Computed values

Formula	Space group	System	Functional	Remark	Result
Cu6ZnGe	P-6m2	-	r2SCAN meta-GGA	-	Drude plasma frequency 7.0 eV; Fermi velocity v_F (rms) 0.88 ×10⁶ m/s; ħω_ln 15 meV; Allen–Dynes root-mean-square phonon frequency ω_2 17 meV; electron-phonon coupling constant λ times mean square phonon energy 88 meV²; phonon energy at 50% of the integrated e-ph coupling strength λ 15 meV
V4GaSi	P4/mmm, #123	-	r2SCAN meta-GGA	-	density 6.280 g/cm³; average distance from each atom to its closest neighbor 2.569 angstrom; a 3.128 angstrom; lattice parameter c 8.153 angstrom; average distance from the Si site to its 10 nearest neighbors 2.591 angstrom
crystalline Zr3HfC4/a-ZrO2 gate stack, with 4.5 O/nm² at the interface	-	-	r2SCAN with HSE06 band edges	a learned potential made the glass; doubtful	p-type Schottky barrier 4.432 eV
HgSb2S4	C2/m	-	r2SCAN+D4	-	heat of formation -0.29 eV per atom
Sc3Zr3MnBi2	P-62m, #189	-	r2SCAN meta-GGA	-	number of electrons in occupied 3d states per Sc atom 1.8; scandium 3d band centre (filled states only, Fermi level at zero) -1.38 eV; number of electrons in occupied 4d states per Zr atom 3.2; zirconium 4d band centre (filled states only, Fermi level at zero) -1.53 eV; number of electrons in occupied 3d states per Mn atom 5.6; manganese 3d band centre (filled states only, Fermi level at zero) -2.57 eV
La2YAu2Zn2Si4	Immm, #71	-	r2SCAN meta-GGA	-	unscreened free-carrier plasma energy ħω_p 3.58 eV; minimum unscreened ħω_p over polarizations 3.07 eV; energy of the lowest-lying plasmon 13.96 eV; total solar absorptance of an opaque surface 49 %; fraction of daylight transmitted by a 10-nm-thick film 27 %; width of the energy range where the principal components of Re ε differ in sign 0.00 eV
HfAu4	I4/m, #87	-	r2SCAN meta-GGA	-	DOS at the Fermi level (SOC included) 0.21 per eV per atom
La2PdSn8	P4/mmm, #123	-	r2SCAN meta-GGA	-	average Bader charge of La 1.36 e; average Bader charge of Pd -0.68 e; average Bader charge of Sn -0.25 e
SrGe	Cmcm, #63	-	r2SCAN meta-GGA	-	shortest Ge–Ge bond length 2.58 angstrom; closest Sr–Ge contact distance 3.29 angstrom
Ca9Si4O16(O2)	P21/c, #14	-	HSE06 hybrid DFT	-	theoretical bandgap 4.68 eV
Sr2CaIrO6	I4/m, #87	-	r2SCAN shifted to the HSE06 gap	-	theoretical absorption onset relative to the band gap 0.35 eV; E_onset (direct absorption, α = 10/μm) 2.43 eV; absorption coefficient at 589 nm from direct transitions 1.4 per μm; ideal solar conversion efficiency of a 0.5 micron thick PV cell without phonon-assisted absorption 16.4 %
LiCdAlTe3	Cm, #8	-	HSE06 hybrid DFT	-	theoretical bandgap 2.17 eV
Ta4Nb2Zn3C3	C2/c, #15	-	r2SCAN meta-GGA	-	ρλ figure of merit along the worst transport axis 35.0 ×10⁻¹⁶ Ω m²
HgIn8	I4/mmm, #139	-	r2SCAN meta-GGA	-	heat of formation 0.00 eV per atom
Rh2CuB	Cmcm, #63	-	r2SCAN meta-GGA	-	plasma frequency along the a axis 5.5 eV; plasma frequency along the b axis 3.5 eV; ħω_p,c 4.7 eV
Nb3Ru4Cu	I4/mmm, #139	-	MACE-MPA-0 (machine-learned potential)	-	cell volume per atom 15.4 Å3/atom
PbYb2S4	Pnma, #62	-	r2SCAN+rVV10	-	total magnetic moment per atom 0.12 Bohr magnetons per atom
ZrV5	Cmmm, #65	-	HSE12s	doubtful: it relaxed to a cell whose proportions differ from the given one's by over 8%	theoretical bandgap 0.00 eV
Ba5PdAg	P21/m, #11	-	r2SCAN meta-GGA	-	cell volume per atom 48.5 Å3/atom
GdO(NO3)	Aem2, #39	-	r2SCAN+rVV10	-	Néel point 5.9 K; T_MF 15 K; Curie–Weiss θ -18 K; magnon bandwidth 1.1 meV; fastest spin-wave speed 0.33 km/s; minimum spin-wave velocity 0.02 km/s
wurtzite AlN	P63mc	Ca on Al's site next to Li on Al's site	HSE06 hybrid DFT	the host may rearrange around Ca_Al–Li_Al(+2); the host may rearrange around Ca_Al–Li_Al(+1)	ε(+/2+) − E_v 0.10 eV; E_c − ε(+/2+) 5.50 eV
AgNiCuAl	Pmmm, #47	-	optPBE-vdW	without LO-TO splitting	ω_max(Γ) 260 cm⁻¹
LiBiBr4	C2/m	-	r2SCAN+rVV10	-	heat of formation -1.10 eV per atom
YCo2P2	P4/nmm, #129	-	r2SCAN meta-GGA	-	normalized volume derivative of the magnetic moment, (V/M)(dM/dV) 2.62; bulk modulus −V(∂P/∂V) 166 GPa
Fe3O2F4	C2/m, #12	-	r2SCAN+U	-	volume magnetization μ_0M 0.11 T
WMo2Cr	F-43m, #216	-	HSE06 hybrid DFT	doubtful	total magnetic moment per atom 0.00 Bohr magnetons per atom
Ba2ZnAsN	P21/m, #11	-	r2SCAN + spin-orbit coupling	The undoped crystal's own electrons and holes change the coefficient by 10 μV/K or more up to 10¹⁸ per cm³ at 900 K, and the second set's often at heavier doping and lower temperature too. Those values hang on the gap, and on giving electrons and holes the same relaxation time. r2SCAN usually makes a gap too narrow. HSE06 gives these bands a gap of 1.31 eV	undoped thermopower at 600 K with ∇T along the direction of best electrical conduction 545 μV/K; undoped thermopower at 900 K with ∇T along the direction of best electrical conduction 347 μV/K; undoped Seebeck coefficient along the second-best conducting direction at 600 K -402 μV/K; undoped Seebeck coefficient along the second-best conducting direction at 900 K -296 μV/K; Seebeck coefficient α without doping (third most conductive axis, T = 600 K) -373 μV/K; Seebeck coefficient α without doping (third most conductive axis, T = 900 K) -315 μV/K
Ba2CaUO6	C2/m, #12	K at the Ba position (K_Ba)	r2SCAN with HSE06 band edges	further charges may be stable	ε(-/+) − E_v 0.36 eV; E_c − ε(-/+) 3.75 eV
Li2ScNpCl8	P2/m, #10	-	r2SCAN+rVV10 shifted to the HSE06 gap	-	refractive index in the long-wavelength limit 1.82; high-frequency dielectric constant 3.30; 589 nm refractive index 1.87; birefringence in the long-wavelength limit 0.104; birefringence Δn at 589 nm 0.162; E_onset (direct absorption, α = 1/μm) 2.93 eV
Sr2Pd3Sb4	P-4m2, #115	-	WC	-	electronic density of states near the Fermi level (within about 0.2 eV) 0.413 states/eV per atom
Sr3MgFe2O9	P-3m1	-4.5% biaxial strain in the (0001) plane	PBEsol+U	-	total magnetic moment per atom 0.00 Bohr magnetons per atom
YTiAsO	P4/nmm, #129	-	r2SCAN meta-GGA	-	L* 59; a* coordinate in CIELAB color space -1; colour coordinate b* -8; CIELAB chroma C* 8